First-principles data

When Y$_6$GaAl$_2$ (No. 71) is calculated with r²SCAN, the 3p-projected electron count per Al site in the occupied bands is 2.5 and the Al 3p-band center vs. E$_F$ (occupied states) is -1.60 eV.
When Y$_6$Sb$_3$AsS$_2$ (No. 12) is calculated with r2SCAN+rVV10, the ⟨V$_{Bader}$⟩(Y) is 16.1 Å³, the ⟨V$_{Bader}$⟩(Sb) is 39.4 Å³, the ⟨V$_{Bader}$⟩(As) is 34.1 Å³ and the ⟨V$_{Bader}$⟩(S) is 29.7 Å³.
When Ni$_{13}$VO$_{16}$ (No. 123) is calculated with r2SCAN+U, the compression modulus is 181 GPa.
When VWRhPd (No. 47) is calculated with MACE-MPA-0 (machine-learned potential), the compression modulus is 233 GPa.
When Sc$_4$PdZn$_2$Al (No. 166) is calculated with r²SCAN, the scandium 3d density of states at the Fermi energy per eV per scandium atom is 0.74, the palladium 4d density of states at the Fermi energy per eV per palladium atom is 0.17, the zinc 3d density of states at the Fermi energy per eV per zinc atom is 0.014 and the aluminum 3p density of states at the Fermi energy per eV per aluminum atom is 0.24.
When the $\mathrm{Si_{Ga}}$ defect in ordered Ga$_{0.25}$Al$_{0.75}$P (No. 215) (optimal growth conditions for forming the defect) is calculated with r2SCAN with HSE06 band edges, the ΔH$_f$ (E$_F$ = E$_{VBM}$ + E$_g$/2) is -0.04 eV.
When Ag$_2$ZnSn (No. 123) is calculated with r2SCAN+rVV10, the computed bandgap is 0.00 eV.
When ScMn$_4$Si$_2$ (No. 136) is calculated with r²SCAN (remark: With all its spins parallel, the crystal lies 194 meV per spin above this order in r2SCAN, which is far more than in the model. So its spins don't follow the model, and none of these values can be relied on), the avg. spin mag. moment per Mn (own + induced) is 2.99 μB.
When ZnMnTe$_2$ (No. 115) is calculated with Boltzmann equation in r2SCAN+rVV10 (remark: without scattering by spins), the lattice thermal conductivity anisotropy ratio κ$_{max}$/κ$_{min}$ at 300 K (BTE, r2SCAN) is 1.11, the lowest directional κ$_L$ at 300 K (r2SCAN, phonon BTE) is 9.27 W/(m K) and the average κ$_{lat}$ (r2SCAN+vdW, 300 K) is 9.96 W/(m K).
When p-type carriers in half-Heusler NbIrGe is calculated with HSE06 with spin–orbit coupling, the thermopower at 300 K for a doping level of 1e+18 cm⁻³ is 613 μV K⁻¹, the thermopower at 300 K for a doping level of 1e+19 cm⁻³ is 416 μV K⁻¹, the thermopower at 300 K for a doping level of 1e+20 cm⁻³ is 229 μV K⁻¹ and the thermopower at 300 K for a doping level of 1e+21 cm⁻³ is 98 μV K⁻¹.
We ran HSE on a (100)-oriented ordered HgSe$_{0.5}$Te$_{0.5}$ surface (No. 115) (thickness t = 6.7 Å) and found that its surface EA is 4.19 eV.
When PaIBr (No. 12) is calculated with r2SCAN+rVV10, the hole DOS mass m$_{dh}$ is 4.7 m_0, the hole effective density of states (Nv) at 300 K is 2.6e+20 per cm³ and the energy separation to the next valence band of the same spin is 0.00 eV.
We ran r²SCAN on K$_2$AgAl$_3$F$_{12}$ (No. 166) and found that its energy above the ground-state hull is 11 meV atom⁻¹, its cohesive energy per atom is 4.86 eV atom⁻¹ and its theoretical density is 3.39 g/cm3.
We ran r²SCAN on RbNa$_2$BeF$_6$ (No. 15) and found that its E$_f$ is -2.83 eV atom⁻¹.
We ran r²SCAN on CaY$_2$SnO$_6$ (No. 146) and found that its energy above the ground-state hull is 58 meV atom⁻¹, its cohesive energy per atom is 6.20 eV atom⁻¹, its theoretical density is 5.17 g/cm3 and its E$_{form}$ (SOC) is -3.131 eV atom⁻¹.
When KC$_4$O$_2$F$_2$ (No. 13) is calculated with r2SCAN with spin–orbit coupling, the SOC-corrected r2SCAN band gap is 4.29 eV.